monoclinic Y3Pt3Al8 in C2/m by r²SCAN -> plasma frequency 3.13 eV, rms Fermi velocity 4.68 ×10⁵ m/s, resistivity times mean free path 24.8 ×10⁻¹⁶ Ω m², lowest plasma frequency 2.51 eV, highest plasma frequency 4.01 eV, resistivity times mean free path along best axis 15.2 ×10⁻¹⁶ Ω m²
Fm-3m Al(111) on Pbca ZnSb(001), fit 2 by r²SCAN+rVV10 -> shortest distance across 2.58 Å, interface dipole -0.282 eV
rhombohedral MgZn2Rh3O8 in R-3m by r²SCAN -> magnetic moment 0.0 μB per atom
C12H6N2O4Pb in Pmn21 by r²SCAN+rVV10 -> hole mass (along a) 1.5 m_e, hole mass (along c) 2.7 m_e, hole mass (along b) 3.0 m_e
tetragonal MgGa2SnAs4 in I-42m, point defect V_Sn by r²SCAN+rVV10 with HSE06 band edges (remark: further charges may be stable) -> transition level above valence band (+2/0) 0.52 eV, transition level below conduction band (+2/0) 0.64 eV, transition level above valence band (0/-1) 0.81 eV, transition level below conduction band (0/-1) 0.35 eV, transition level above valence band (-1/-2) 0.97 eV, transition level below conduction band (-1/-2) 0.20 eV
monoclinic Ba2SrMoO6 (11-1) in C2/m, outermost layer O, subsurface SrMoO2, from the bulk band edges by r²SCAN -> surface electron affinity 2.9 eV
trigonal CaAcOsO6 in P312 by r²SCAN -> states at the Fermi level per eV per atom of its element (Ca 3d) 0.071, states at the Fermi level per eV per atom of its element (Ac 6d) 0.20, states at the Fermi level per eV per atom of its element (Ac 5f) 0.061, states at the Fermi level per eV per atom of its element (Os 5d) 2.22, states at the Fermi level per eV per atom of its element (O 2p) 0.37
trigonal ScAgS2 in P3m1 by PET-MAD-S 1.6 (machine-learned potential) -> lowest optical phonon at the zone centre (negative if imaginary) 46.55 cm⁻¹
orthorhombic Li2Ba2BiSb in Imma, -2% biaxial strain in the (001) plane by HSE -> longest distance from Bi to its first shell of neighbours 2.965 Å, strain normal to the (001) plane 1.790 %
Ba3Ta2S7 in I4/mmm by r²SCAN+rVV10 -> plasma frequency 3.16 eV, rms Fermi velocity 6.79 ×10⁵ m/s, resistivity times mean free path 34.2 ×10⁻¹⁶ Ω m², lowest plasma frequency 0.47 eV, highest plasma frequency 3.85 eV, resistivity times mean free path along best axis 23.0 ×10⁻¹⁶ Ω m²
hexagonal U3ZrSb5 in P6_3/mcm by r²SCAN+rVV10 -> field gradient Vzz (Zr) -7.06 ×10²¹ V/m², field gradient's asymmetry (Zr) 0.01, quadrupole coupling size (Zr) 30.0 MHz, highest NQR line (Zr) 9.01 MHz
nickel(111)–ML titanium trisulfide interface by r²SCAN+rVV10 (remark: the sheet didn't stay whole) -> unrelaxed work of separation 2.44 J/m², spacing 1.94 Å, work function of the contact 4.93 eV, change of vacuum level on adding the sheet 0.0747 eV